hexagonal ZnRe2N4 [#194] / r2SCAN / cell volume 314.2 Å³ / number of formula units Z 4
monoclinic V3Fe2Co3 [#6] / SevenNet-l3i5 (machine-learned potential) / cell volume 91.78 Å³ / number of formula units Z 1
trigonal GeSi3O8 [#143] / PBEsol / cell volume 195.9 Å³ / number of formula units Z 1
cubic Pb2AlNbO6 [#225] / HISS / cell volume 474.6 Å³ / number of formula units Z 4
orthorhombic TaNbN2 [#59] / PET-MAD-S 1.6 (machine-learned potential) / cell volume 85.59 Å³ / number of formula units Z 2
orthorhombic TaReNiB2 [#44] / PBEsol / cell volume 102.8 Å³ / number of atoms in the cell 10
cubic LuPtAuIn [#216] / PBE / cell volume 319.4 Å³ / number of atoms in the cell 16
orthorhombic LaPtCuAl5 [#44] / r2SCAN / cell volume 289.6 Å³ / number of atoms in the cell 16
NiAl [R-3m] / CHGNet 0.3.0 (machine-learned potential) / cell volume (hexagonal axes, Z = 6) 156.2 Å³
orthorhombic TaCo2B4 [#71] / AM05 / cell volume 115.8 Å³ / number of formula units Z 2
MoAl12 [Im-3] / PET-OMat-S (machine-learned potential) / cell volume 438.0 Å³ / number of atoms in the cell 26
rhombohedral LaH2I [#166] / r2SCAN+D3(BJ) / cell volume (hexagonal axes) 498.0 Å³ / number of formula units Z 6
monoclinic Mg3SeTe2 [#12] / LDA / cell volume (24 atoms) 574.9 Å³
orthorhombic MgZn2S3 [#36] / MS1 / cell volume (24 atoms) 500.9 Å³
monoclinic CoNi2 [#11] / r2SCAN / cell volume (6 atoms) 63.36 Å³ / volume per atom 10.56 Å³
B1 scandium monoantimonide / PET-OMat-S (machine-learned potential) / cell volume 204.7 Å³ / number of formula units Z 4